monoclinic CuF₅In [C2/c] / r2SCAN meta-GGA / phonon entropy S_ph(50 K) 17.5 J/(mol K) / phonon entropy S_ph(100 K) 55.3 J/(mol K) / phonon entropy S_ph(200 K) 127.4 J/(mol K) / phonon entropy S_ph(298 K) 183.4 J/(mol K) / phonon entropy S_ph(600 K) 294.7 J/(mol K) / phonon entropy S_ph(1000 K) 381.5 J/(mol K)
trigonal ordered Cd₀.₂Zn₀.₈S [P3m1] / r2SCAN meta-GGA / heat capacity at constant volume (50 K) 13.0 J/(mol K) / heat capacity at constant volume (100 K) 26.8 J/(mol K) / heat capacity at constant volume (200 K) 40.8 J/(mol K) / heat capacity at constant volume (298 K) 45.4 J/(mol K) / heat capacity at constant volume (600 K) 48.6 J/(mol K) / heat capacity at constant volume (1000 K) 49.4 J/(mol K)
glassy Al₀.₆₄B₀.₂₁Zr₀.₁₅O₁.₂₇N₀.₂₁ / r²SCAN+rVV10 (remark: a learned potential made the glass) / vibrational contribution to the entropy at room temperature 1.62 k_B per atom / zero-point energy 95.8 meV per atom
orthorhombic CdPd₃ [Pmm2] / PBEsol+DMFT / electronic specific-heat coefficient γ 5.828 mJ/(mol K²)